Simulation summary

RuTa<sub>2</sub>V (P4/mmm) by DFT (r2SCAN) -> DOS at the Fermi level 0.43 per eV per atom
Ir<sub>2</sub>Si<sub>2</sub>U (I4/mmm) by DFT (r2SCAN) -> DOS at the Fermi level 0.38 per eV per atom
Ta3Pt4 (I4/mmm) by DFT (r2SCAN) -> DOS at the Fermi level 0.41 per eV per atom
Nb<sub>2</sub>O<sub>7</sub>Rb<sub>2</sub>Yb (I4/mmm) by DFT (r2SCAN) -> DOS at the Fermi level 0.46 per eV per atom